Calculated properties

- Ba2Ca2As2O [I4/mmm]: vdW-DF-cx (remark: doubtful: it includes the strain energy of another functional's geometry) formation energy -1.95 eV per atom
- Ti7Cr6 [C2/m]: r²SCAN formation energy 0.15 eV per atom
- CdZn3Te3Se [Pmm2]: HSE formation energy -0.65 eV per atom
- Mo3GaC2 [P63/mmc]: HSE formation energy -0.02 eV per atom
- ZnTiWO6 [P1]: HSE formation energy -2.31 eV per atom
- LaPt2Zn2 [P4/mmm]: HSE formation energy -0.94 eV per atom
- Hg4SSe2Te [P3m1]: GGA-PBEsol formation energy -0.17 eV per atom
- K2CdO2 [Pbcn]: r²SCAN formation energy -1.30 eV per atom
- ZrTiGe2O8 [C222]: DFT-LDA (remark: doubtful: it includes the strain energy of another functional's geometry) formation energy -2.77 eV per atom
- Ca2LaBiO6 [C2/m]: r²SCAN formation energy -2.59 eV per atom
- ZrGeSi (Si fraction 0.75) [Pnma], disordered solid solution: r²SCAN formation energy -0.95 eV per atom
- HgMg3S4 [R3m]: DFT-LDA (remark: doubtful: it includes the strain energy of another functional's geometry) formation energy -1.19 eV per atom
- HgPu2F7 [P-1]: r2SCAN+U formation energy -3.51 eV per atom
- ZrCuSiAs-type LaZnAsO [P4/nmm]: GGA-PBEsol formation energy -1.92 eV per atom
- Y4Pb3Si5 [C2]: GGA-PBEsol formation energy -0.35 eV per atom
- NbSnO4 [P213]: r2SCAN+rVV10 formation energy -2.10 eV per atom
- YPt2GaSi [P4/nmm]: r²SCAN formation energy -1.14 eV per atom
- Ti4Nb3Pt2 [P-3m1]: GGA-PBEsol formation energy -0.52 eV per atom
- SnHgZn2S4 [I-42m]: WC (remark: doubtful: it includes the strain energy of another functional's geometry) formation energy -0.44 eV per atom
- Ti2Ge3Si [C2221]: r²SCAN formation energy -0.41 eV per atom
- C12H22N2O2S2 [P-1]: r2SCAN+rVV10 formation energy -0.22 eV per atom
- Ba3Sr5Ca2Zn2 [Imm2]: r²SCAN formation energy -0.05 eV per atom
- Pb5Ti6GeO18 [P4mm]: r2SCAN+rVV10 formation energy -2.56 eV per atom
- La6In5Ga [Cmmm]: r²SCAN formation energy -0.63 eV per atom
- HfPtO4 [Cmmm], initial space group P2/m: MS-PBEl (remark: doubtful: it includes the strain energy of another functional's geometry) formation energy -1.90 eV per atom
- YMnIn5 [P4/mmm]: r²SCAN formation energy -0.33 eV per atom
- C15H16N2 [P-1]: r2SCAN+rVV10 formation energy -0.05 eV per atom
- Mg7Ga [P-6m2]: r²SCAN formation energy -0.03 eV per atom
- ZrMnSi [P-62m]: r²SCAN formation energy -0.76 eV per atom
- NaPuTe2 [R-3m]: r2SCAN+rVV10 formation energy -1.37 eV per atom
- SrMgPt2Si2 [P-3m1]: vdW-DF-cx formation energy -0.87 eV per atom
- LuAu4In [Cmmm]: optB86b-vdW (remark: doubtful: it includes the strain energy of another functional's geometry) formation energy -0.53 eV per atom